Calculated properties

La5Sn2N2 (P4/mmm, tetragonal) | r2SCAN+rVV10 | energy above hull: 43 meV/atom | cohesive energy: 5.37 eV/atom | states at Fermi level: 0.33 per eV per atom | unenhanced Sommerfeld coefficient: 7.02 mJ/(mol K²) | density: 6.35 g/cm³ | formation energy with spin-orbit coupling: -1.188 eV/atom
Gd5Ge3O (P63/mcm) | DFT (r2SCAN) | energy above hull: 0.0 meV/atom | cohesive energy: 5.27 eV/atom | states at Fermi level: 0.28 per eV per atom | unenhanced Sommerfeld coefficient: 5.94 mJ/(mol K²) | density: 8.45 g/cm³